{"formula": "barite-type CaO4S", "xc": "HSE06", "calculated least direct gap [eV]": 8.16, "calculated band gap with spin-orbit coupling [eV]": 8.14}
{"formula": "Au5Pd3", "sg": "#65", "xc": "r²SCAN", "states at the Fermi level per eV per atom of its element (Pd 4d)": 0.38, "states at the Fermi level per eV per atom of its element (Au 5d)": 0.11}
{"formula": "CTaTi", "sg": "#59", "xc": "PBEsol+DMFT", "calculated band gap [eV]": 0.00}
{"formula": "Ag5F6K", "sg": "#12", "xc": "r2SCAN shifted to the HSE06 gap", "calculated onset above band gap [eV]": 0.74, "onset of direct absorption at 10 per μm [eV]": 3.82, "direct absorption at 589 nm [per μm]": 0.087, "efficiency of an ideal solar cell 0.5 μm thick by direct absorption [%]": 8.4}
{"formula": "Sc3Si", "sg": "#86", "case": "neutral missing Si atom, Si-rich", "xc": "r²SCAN", "unrelaxed formation energy [eV]": 3.25}
{"formula": "TlHgMn2Cl8", "sg": "P-1", "xc": "r2SCAN+U+rVV10", "net moment [μB/atom]": 0.75}
{"formula": "BaP2", "sg": "Pc", "xc": "r2SCAN+SOC", "valence spin splitting [meV]": 0.00, "conduction spin splitting [meV]": 0.00}
{"formula": "Ca2Pd3Si2", "sg": "#12", "xc": "r²SCAN", "permittivity at 633 nm (ε1)": -4.1, "permittivity at 633 nm (ε2)": 11}
{"formula": "Ge2Sn", "sg": "#141", "case": "In-for-Sn substitution, 1 in 10", "xc": "r²SCAN", "substitution energy [eV]": 0.23}
{"formula": "(001)-oriented Ag3AlBa2Sn4 surface", "sg": "#115", "case": "outermost layer a half layer of Ba, subsurface Ag", "xc": "r²SCAN", "work function [eV]": 1.69}
{"formula": "GeRb4S6Tc", "sg": "#1", "xc": "r2SCAN+rVV10", "net moment [μB/atom]": 0.00}
{"formula": "wurtzite CdO", "sg": "#186", "case": "started as wurtzite", "xc": "LDA", "elastic constant C44 [GPa]": 17.61, "Poisson's ratio (Hill average)": 0.436, "longitudinal speed of sound in a polycrystal [km/s]": 4.396, "transverse speed of sound in a polycrystal [km/s]": 1.482, "elastic Debye temperature [K]": 201.6, "lab value": "CdO (NaCl structure, Fm-3m): Debye temperature 255 K (diffraction, divalent-ion scattering factors, X-ray Debye-Waller factors)"}
{"formula": "K2S2Te", "sg": "#36", "xc": "r2SCAN+rVV10", "energy of formation [eV/atom]": -0.98}
{"formula": "CaO6SeV", "sg": "#163", "xc": "r²SCAN", "mean Bader basin volume (Ca) [Å³]": 12.4, "mean Bader basin volume (V) [Å³]": 6.8, "mean Bader basin volume (Se) [Å³]": 6.3, "mean Bader basin volume (O) [Å³]": 13.5}
{"formula": "InMnO6Te", "sg": "#7", "xc": "HSE06", "sizes of the largest moments within atomic spheres (Mn) [μB]": 3.36}
{"formula": "monoclinic In2Li3O12P3", "xc": "r2SCAN shifted to the HSE06 gap", "refractive index at 589 nm (nearly perpendicular to the bc plane)": 1.64, "refractive index at 589 nm (along b)": 1.64, "refractive index at 589 nm (at 8° from c)": 1.65}
{"formula": "BaCaTi2O6", "sg": "P4mm", "xc": "r2SCAN+rVV10", "volume [Å³/atom]": 12.1}
{"formula": "Al(100)/Bi2OS2(001)", "xc": "r2SCAN+rVV10", "remark": "this method failed a lab check: work of separation", "work of separation [J/m²]": 0.826}
{"formula": "HLiRb2Te", "sg": "#123", "xc": "HSE06", "energy of formation [eV/atom]": -0.59}
{"formula": "Cu2F5Li2", "sg": "#11", "xc": "HSE06", "calculated gap of one spin [eV]": 4.53}
{"formula": "Cl6Hg3Pa", "sg": "#12", "xc": "r2SCAN+rVV10", "states at the Fermi level per eV per atom of its element (Hg 5d)": 0.004, "states at the Fermi level per eV per atom of its element (Pa 6d)": 0.008, "states at the Fermi level per eV per atom of its element (Pa 5f)": 0.076, "states at the Fermi level per eV per atom of its element (Cl 3p)": 0.004}
{"formula": "Ag(110)/HoAuSn(110), lattice match 2", "xc": "r2SCAN+rVV10", "shortest distance across [Å]": 2.69, "interface dipole [eV]": 0.185}
{"formula": "Ir2PtV", "sg": "#40", "xc": "r²SCAN", "volume [Å³/atom]": 14.0}
{"formula": "IrLiO6Pm2", "sg": "#14", "xc": "r²SCAN", "energy of formation [eV/atom]": -2.55}